First-principles data

Task: estimate the DFT (r2SCAN) result for orthorhombic Nb2Ni3Rh3 intermetallic (No. 47).
Answer: elastic constant (C44) 149 GPa, elastic constant (C55) 136 GPa and elastic constant (C66) 158 GPa

Task: estimate the DFT (r2SCAN) result for MnPd4Au7 (P-1).
Answer: elastic constant (C45) -0.1 GPa, elastic constant (C46) -15.1 GPa and elastic constant (C56) -0.1 GPa